compound  symmetry  theory  remark  result
In2GaP3 (indium gallium phosphide)  I-4m2  GGA-PBEsol  -  volume of the conventional unit cell 281.9 Å³; number of formula units Z 2
ordered Ge0.25Si0.75  P2/m  PET-OMat-S (machine-learned potential)  -  volume of the conventional unit cell 169.2 Å³; number of atoms in the cell 8; volume per atom 21.15 Å³
Ti3AlN (titanium aluminum nitride)  Cmcm  r²SCAN  -  volume of the conventional unit cell (20 atoms) 276.4 Å³
RuFe3Si4 (ruthenium iron silicide)  R3  PET-OMat-S (machine-learned potential)  -  volume of the conventional unit cell (hexagonal axes) 278.8 Å³; number of atoms in the cell 24
TaAu5 intermetallic  P4/mmm  EAM (force field)  doubtful: it relaxed to a cell whose proportions differ from the given one's by over 8%  volume of the conventional unit cell 104.0 Å³; number of formula units Z 1
Mn3Sn intermetallic  Fm-3m  HSE06  not the ground state  volume of the conventional unit cell 289.8 Å³; number of formula units Z 4; volume per atom 18.11 Å³
Cs2Na2OAt2  I4/mmm  SG4  -  volume of the conventional unit cell (Z = 2) 515.2 Å³
MnTi2S6 (manganese titanium sulfide)  P-31m  r²SCAN  -  volume of the conventional unit cell (Z = 1) 180.7 Å³; volume per atom 20.08 Å³
VRuSi (vanadium ruthenium silicide)  F-43m  MACE-MPA-0 (machine-learned potential)  -  volume of the conventional unit cell 191.0 Å³; number of formula units Z 4; volume per atom 15.91 Å³
CsLaCu2Se4 (cesium lanthanum copper selenide)  Pc  r2SCAN+rVV10  -  volume of the conventional unit cell 404.0 Å³; number of formula units Z 2
RhLi2Ga intermetallic  P2_1/m  r²SCAN  -  volume of the conventional unit cell (8 atoms) 109.2 Å³
Ga2SiTe  P3m1  PET-MAD-S 1.6 (machine-learned potential)  -  volume of the conventional unit cell (Z = 1) 102.8 Å³
ScCo2Sn intermetallic  Fm-3m  r²SCAN  -  volume of the conventional unit cell 240.5 Å³; number of formula units Z 4; volume per atom 15.03 Å³
Cr2O3 (chromium oxide)  R-3c  BLYP  -  volume of the conventional unit cell (hexagonal axes, 30 atoms) 301.5 Å³
NiZrF7 (nickel zirconium fluoride)  P2_1  r2SCAN+U+rVV10  -  volume of the conventional unit cell 216.7 Å³; number of atoms in the cell 18
PbGa intermetallic  I-4m2  GGA-PBE  -  volume of the conventional unit cell (4 atoms) 105.7 Å³
Sr2ScTaO6  P4/mmm  GGA-PBEsol  -  volume of the conventional unit cell (Z = 1) 132.1 Å³; volume per atom 13.21 Å³
Ni3GeS4  Pmm2  GGA-PBEsol  -  volume of the conventional unit cell 130.7 Å³; number of formula units Z 1
CaVO3  P-1  r2SCAN+U  -  volume of the conventional unit cell 107.8 Å³; number of formula units Z 2
RhPdAs  Pnma  r2SCAN+rVV10  -  volume of the conventional unit cell (Z = 4) 178.3 Å³
MgNiPt4Zn4 intermetallic  P-1  r²SCAN  -  volume of the conventional unit cell 279.0 Å³; number of formula units Z 2
GaAlO3 (gallium aluminum oxide)  R3  SevenNet-l3i5 (machine-learned potential)  -  volume of the conventional unit cell (hexagonal axes, Z = 6) 294.0 Å³
CdSn3O4 (cadmium tin oxide)  P4/mmm  MACE-MPA-0 (machine-learned potential)  -  volume of the conventional unit cell 133.6 Å³; number of atoms in the cell 8
BaFe2PSb  I4mm  GGA-PBEsol  -  volume of the conventional unit cell 199.5 Å³; number of atoms in the cell 10